Computed values

compound; space group; system; functional; remark; result
PNF2; Cmc21; (1 1 0) facet, top layer F, then F and P; r2SCAN+rVV10; -; outward displacement of the outermost F atoms relative to the slab centre 0.03 Å
Ba3Fe2O6; I4/mmm; T = 300 K; r2SCAN+U; -; "heat-carrier mean free path (median) 40 nm; κ-weighted median phonon speed 2.8 km s⁻¹; κ-weighted median phonon relaxation time 11 ps"
Ba3Fe2CuO8; Pmmm; -; HSE06 hybrid DFT; -; largest on-site spin moment 3.849 μ_B
ordered Hf0.75Ti0.25O2; P-1; -; r2SCAN meta-GGA; -; static dielectric constant ε0 23.5
TaRuNiCu; Pmmm; Pd substitutional on Cu, 1/8 substitution; HSE06 hybrid DFT; -; density of states N(E) averaged over approximately EF ± 0.4 eV 0.175 states/eV per atom
hexagonal La2O3; P-3m1; vacancy–N complex (V_La–N_O); r2SCAN meta-GGA; N_O–v_La(+4) may not be converged; transition level (4+/2+) above Ev 0.83 eV
Ca2CoTaO6; P21/m; -; r2SCAN+U and HSE06; -; static dielectric constant ε0 53.3
orthorhombic LaScO3(001)/tetragonal CuInSe2(110); -; -; r2SCAN+rVV10 with HSE06 band edges; -; "valence band offset Ev(LaScO3) − Ev(CuInSe2) -2.18 eV; conduction band offset Ec(LaScO3) − Ec(CuInSe2) 2.92 eV"
ordered Mg0.25Zn0.75O; Cm; (0 1 0) facet, top layer MgZn3O4, then MgZn3O4; r2SCAN meta-GGA; -; "outward displacement of the outermost Mg atoms relative to the slab centre -0.07 Å; outward displacement of the outermost Zn atoms relative to the slab centre -0.25 Å; outward displacement of the outermost O atoms relative to the slab centre -0.01 Å"
ordered In0.875Ga0.125Se0.625S0.375; Pm; nanosheet, 1L; r2SCAN+D3(BJ); -; cleaving energy 0.26 J/m²
c-In2O3; -; under biaxial strain of -1.5% in the (111) plane; DFT (PBEsol); doubtful; static dielectric constant ε0 11.1
AcAuGa6; P4/mmm; -; r2SCAN meta-GGA; -; "imaginary part of the dielectric constant due to interband transitions at 0.5 eV 148; imaginary part of the dielectric constant due to interband transitions at 0.75 eV 73; imaginary part of the dielectric constant due to interband transitions at 1 eV 34; imaginary part of the dielectric constant due to interband transitions at 1.25 eV 23; imaginary part of the dielectric constant due to interband transitions at 1.5 eV 20; imaginary part of the dielectric constant due to interband transitions at 2 eV 25"